Formula; Space group; Method; Remark; Result
Ba2Pd2Si3Ge3; C2; PET-OMat-S (machine-learned potential); -; "unit cell volume 424.6 Å³; number of formula units Z 2"
Heusler TiRu2Ga; -; DFT (r2SCAN); -; unit-cell volume (16 atoms) 222.5 Å³
GdAuGa2; #63; DFT (r2SCAN); -; "volume of the conventional unit cell 309.9 Å³; number of atoms in the cell 16; volume per atom 19.37 Å³"
NaHo3Ni4B16; I-4m2; DFT (PBEsol); -; volume of the conventional unit cell (48 atoms) 468.0 Å³
Mn3Fe2Co2; #160; MACE-MPA-0 (machine-learned potential); -; "unit cell volume (hexagonal axes) 226.0 Å³; number of atoms in the cell 21; volume per atom 10.76 Å³"
HfFePdSi2; #119; DFT (PBE); -; "volume of the conventional unit cell 146.6 Å³; number of atoms in the cell 10"
Cd6SiTe8; #216; r2SCAN+rVV10; -; unit cell volume (60 atoms) 2013 Å³
Rb2FeSnBr6; #71; r2SCAN+U+rVV10; -; unit cell volume (Z = 2) 664.0 Å³
Sr2CaO3; #164; SevenNet-l3i5+D3(BJ) (machine-learned potential); -; "cell volume (6 atoms) 95.98 Å³; volume per atom 16.00 Å³"
Be2HgSSe2; Cmc21; DFT (PBEsol); -; "conventional cell volume 458.1 Å³; number of atoms in the cell 24"
RbKCu2Te2; #164; DFT (r2SCAN); -; "unit cell volume 178.7 Å³; number of formula units Z 1"
L12 Pt3Ga; Pm-3m; DFT (r2SCAN); -; "conventional cell volume (Z = 1) 59.68 Å³; volume per atom 14.92 Å³"
Na2CrCl4; #14; r2SCAN+rVV10; -; "unit cell volume 306.5 Å³; number of formula units Z 2"
TaNbVN3; Amm2; SevenNet-0 (machine-learned potential); -; "conventional cell volume 125.6 Å³; number of atoms in the cell 12; volume per atom 10.47 Å³"
NdRhCl; #166; vdW-DF3-opt2; -; "cell volume V (hexagonal axes) 447.3 Å³; number of atoms in the cell 18"
Pb4STe3; #123; optPBE-vdW; -; "unit-cell volume 272.0 Å³; number of formula units Z 1"
BiHgO2Cl; #11; r2SCAN+rVV10; -; "volume of the unit cell 192.1 Å³; number of atoms in the cell 10; volume per atom 19.21 Å³"
BNO4; #82; SevenNet-l3i5+D3(BJ) (machine-learned potential); -; "cell volume V 93.85 Å³; number of atoms in the cell 12"
hexagonal ZnIn2S4; #164; PET-OMat-S+D3(BJ) (machine-learned potential); -; "unit cell volume 324.8 Å³; number of formula units Z 2"
Co4PtCu; #25; BEEF-vdW; -; "conventional cell volume 73.00 Å³; number of formula units Z 1"
RuIrAgTi; #156; DFT (r2SCAN); -; "unit cell volume 60.84 Å³; number of atoms in the cell 4"
anti-La2O3-type Mg3N2; -; r2SCAN+D3(BJ)-ATM; -; "unit cell volume 56.49 Å³; number of atoms in the cell 5"
RbNbO3; #99; DFT (PBEsol); doubtful: the cells may differ in a second way, such as a distortion that only some of them made, so their differences needn't come from the stated change; "unit-cell volume 79.61 Å³; number of atoms in the cell 5; volume per atom 15.92 Å³"
Y4In3GaO12; #2; DFT (PBEsol); -; "cell volume 247.9 Å³; number of atoms in the cell 20"
rocksalt KCl; #225; DFT (r2SCAN); -; "unit cell volume (8 atoms) 248.7 Å³; volume per atom 31.09 Å³"
Hg2CdSeS2; #36; r2SCAN+rVV10; -; "unit cell volume 636.0 Å³; number of formula units Z 4"
half-Heusler GdPtSb; -; DFT (r2SCAN); -; "unit cell volume 291.2 Å³; number of formula units Z 4"
ZrIr5P; #123; DFT (r2SCAN); -; "unit cell volume 105.1 Å³; number of atoms in the cell 7; volume per atom 15.02 Å³"
RhPSe; P213; vdW-DF2; -; "conventional cell volume 225.8 Å³; number of atoms in the cell 12"
UOsAl; Cmcm; DFT (r2SCAN); -; "volume of the conventional unit cell (Z = 8) 417.8 Å³; volume per atom 17.41 Å³"
MgFeGe; #129; DFT (r2SCAN); -; "volume of the unit cell 96.12 Å³; number of atoms in the cell 6"
Ge; #141; rVV10; -; "volume of the unit cell 97.63 Å³; number of atoms in the cell 4"